DFT results

LiLa2TaS4O2 (space group P1) | r²SCAN | volume of the unit cell 201.7 Å³ | number of atoms in the cell 10
YAuZn2Ge (space group I4mm) | HSE06 | unit-cell volume (Z = 2) 189.7 Å³
WAl5 (space group P6322) | r²SCAN | unit cell volume 181.3 Å³ | number of atoms in the cell 12
HfTi3O5 (space group Cm) | r2SCAN+U | unit cell volume 205.0 Å³ | number of formula units Z 2
Al3SbAs2 (space group I-4m2) | PET-OMAD-S (machine-learned potential) | unit cell volume (12 atoms) 298.3 Å³ | volume per atom 24.86 Å³
SnSiO4 (space group Pnc2) | AM05 | unit cell volume 117.7 Å³ | number of formula units Z 2 | volume per atom 9.810 Å³
InTi4N5 (space group P-31m) | r²SCAN | conventional cell volume 677.4 Å³ | number of atoms in the cell 60
Y2Co5Ni12 (space group R-3m) | r²SCAN | conventional cell volume (hexagonal axes, Z = 3) 706.2 Å³
gallium(III) antimonide (space group I-4m2) | LAK | unit-cell volume 101.2 Å³ | number of atoms in the cell 4
Mg2In3AlO8 (space group C2/m) | r²SCAN | volume of the unit cell 326.8 Å³ | number of atoms in the cell 28
ScAl5N6 (space group R32) | PBE | conventional cell volume (hexagonal axes) 379.8 Å³ | number of atoms in the cell 36
Sc2PdPtZn (space group Cm) | SOGGA | conventional cell volume (10 atoms) 175.1 Å³